Q: What does r2SCAN+rVV10 with HSE06 band edges give for Al(001) on WO3(001) (monoclinic tungsten trioxide structure)?
A: The electron barrier is 0.03 eV.

Task: estimate the r2SCAN+rVV10 with HSE06 band edges result for Fm-3m Al(111) on Pnma Sn2S3(001) (remark: this method failed a lab check: a barrier's change between two metals on one substrate).
Answer: electron barrier 0.873 eV and hole barrier 0.350 eV

Task: estimate the r2SCAN+rVV10 with HSE06 band edges result for Im-3m Nb(110) on P-3m1 BaMg2Sb2(0001), fit 2 (remark: this method failed a lab check: a barrier's change between two metals on one substrate).
Answer: electron barrier 0.0643 eV and hole barrier 1.10 eV

Task: estimate the r2SCAN+rVV10 with HSE06 band edges result for Fm-3m ZrN(100) on F-43m DyNiSb(100) (remark: this method failed a lab check: a barrier's change between two metals on one substrate; 4f levels left out).
Answer: electron barrier -0.0112 eV and hole barrier 0.443 eV

Task: estimate the r2SCAN+rVV10 with HSE06 band edges result for the graphite–single-layer HfSe₂ interface (remark: this method failed a lab check: a barrier's change between two contacts, against spectra).
Answer: electron barrier 0.217 eV and hole barrier 0.919 eV

Q: What does r2SCAN with HSE06 band edges give for Rh2Ge on SiGe(001)?
A: The electron barrier is 0.940 eV and the hole barrier is 0.0946 eV.

Q: What does r2SCAN with HSE06 band edges give for the CuS₂/6H-SiC(000-1) contact (remark: this method failed its lab check)?
A: The electron barrier is 0.98 eV and the hole barrier is 1.93 eV.

Q: What does r2SCAN+rVV10 with HSE06 band edges give for cubic TiN(100) on top of orthorhombic SrSnO₃(010) (remark: this method failed a lab check: a barrier's change between two metals on one substrate)?
A: The electron barrier is -0.57 eV and the hole barrier is 4.15 eV.